Formula; Functional; Remark; Result
PbSe(100) [Fm-3m]/KAlF4(001) [P4/mbm] interface; r²SCAN+rVV10; -; "work of separation 0.176 J/m^2; minimum distance across the interface d_min 3.38 Å; interfacial dipole energy 0.599 eV"
P-6m2 WN(10-10) on P213 CoSi(100); r²SCAN+rVV10; -; "work of separation 1.51 J/m^2; minimum distance across the interface d_min 1.86 Å; ΔΦ (WN relative to CoSi) 0.40 eV"
Ti5Si3(10-10) [P6_3/mcm]/Sn(101) [I4_1/amd] interface; r²SCAN+rVV10; -; "work of separation 2.82 J/m^2; minimum distance across the interface d_min 2.67 Å; ΔΦ (Ti5Si3 relative to Sn) -0.53 eV"
Pb(001) on TiSi2(001) (C49 structure); r²SCAN+rVV10; -; "work of separation 1.21 J/m^2; metal–substrate work of adhesion Wa (not exceeding 2σ_metal) 0.93 J/m^2; θc 0 deg; interfacial distance 2.31 Å"
NiSb2(110) [Pnnm]/CaZrO3(010) [Pnma] interface, fit 2; r²SCAN+rVV10; this method failed a lab check: work of separation; work of separation 1.02 J/m^2
P63/mmc MoS2(0001) on P63/mmc MoTe2(0001); r²SCAN+rVV10; -; "work of separation 0.33 J/m^2; minimum distance across the interface d_min 3.64 Å; interfacial dipole energy 0.10 eV"
Ca2SnO4(101) [Pbam]/YVO4(110) [I4_1/amd] interface; r²SCAN+rVV10; -; "work of separation 1.24 J/m^2; minimum distance across the interface d_min 2.19 Å; interfacial dipole energy -1.94 eV"
HfO2(110) [Pca2_1]/Si2CN4(100) [Aea2] interface; r²SCAN+rVV10; -; "work of separation 2.20 J/m^2; minimum distance across the interface d_min 1.63 Å; interfacial dipole energy -1.09 eV"
Au(111) [Fm-3m]/Bi4Si3O12(100) [I-43d] interface, fit 3; r²SCAN+rVV10; this method failed a lab check: work of separation; work of separation 0.462 J/m^2
Rh(111) on Si-ended W5Si3(110) (W5Si3 structure); r²SCAN+rVV10; this method failed its lab check; "work of separation 4.77 J/m^2; metal–substrate work of adhesion Wa (not exceeding 2σ_metal) 4.77 J/m^2; θc 38 deg"
Pnma BaI2(100) on Pm-3m SrTiO3(100); r²SCAN+rVV10; -; "work of separation 0.508 J/m^2; minimum distance across the interface d_min 2.80 Å; interfacial dipole energy 1.46 eV"
Fm-3m TaC(100) on P4/nmm HfSiS(001); r²SCAN+rVV10; -; "work of separation 0.776 J/m^2; minimum distance across the interface d_min 2.93 Å; ΔΦ (TaC relative to HfSiS) -1.13 eV"
Cmcm CrB(010) on Fm-3m TaN(100); r²SCAN+rVV10; -; "work of separation 3.72 J/m^2; minimum distance across the interface d_min 2.16 Å; ΔΦ (CrB relative to TaN) 1.93 eV"
NbN(100) [Fm-3m]/MoTe2(001) [P2_1/m] interface; r²SCAN+rVV10; -; "work of separation 1.11 J/m^2; minimum distance across the interface d_min 2.84 Å; ΔΦ (NbN relative to MoTe2) -1.58 eV"
CdTe(110) [F-43m]/Ca2PI(10-14) [R-3m] interface; r²SCAN+rVV10; -; "work of separation 0.548 J/m^2; minimum distance across the interface d_min 2.59 Å; interfacial dipole energy 1.03 eV"
BaZrO3(110) [Pm-3m]/GaAs(110) [F-43m] interface; r²SCAN+rVV10; -; "work of separation 1.23 J/m^2; minimum distance across the interface d_min 1.91 Å; interfacial dipole energy -0.966 eV"
ZrSe3(001) [P2_1/m]/CuInS2(110) [I-42d] interface; r²SCAN+rVV10; -; "work of separation 0.359 J/m^2; minimum distance across the interface d_min 2.92 Å; interfacial dipole energy -0.359 eV"
Al(110) [Fm-3m]/SrAl4O7(001) [C2/c] interface; r²SCAN+rVV10; this method failed a lab check: work of separation; work of separation 1.12 J/m^2
I4/mmm WSi2(001) on C2221 Y3TaO7(010); r²SCAN+rVV10; this method failed a lab check: work of separation; work of separation 1.26 J/m^2
Pbcn Rh2S3(100) on I-4 ZnAl2Te4(100); r²SCAN+rVV10; -; "work of separation 0.46 J/m^2; minimum distance across the interface d_min 2.63 Å; interfacial dipole energy 0.87 eV"
Ca4As2O(001) [I4/mmm]/SnO2(100) [P4_2/mnm] interface; r²SCAN+rVV10; -; "work of separation 0.984 J/m^2; minimum distance across the interface d_min 2.27 Å; interfacial dipole energy -1.94 eV"
P63mc GaN(0001)A on P21/c Ag2SiS3(10-1); r²SCAN+rVV10; -; "work of separation 0.85 J/m^2; minimum distance across the interface d_min 1.61 Å; interfacial dipole energy 0.09 eV"
CaSnF6(01-12) [R-3]/MoSe2(0001) [P6_3/mmc] interface; r²SCAN+rVV10; -; "work of separation 0.257 J/m^2; minimum distance across the interface d_min 3.02 Å; interfacial dipole energy 0.0721 eV"
Tl(0001) [P6_3/mmc]/LaSb5O12(10-11) [R-3m] interface; r²SCAN+rVV10; this method failed a lab check: work of separation; work of separation 1.17 J/m^2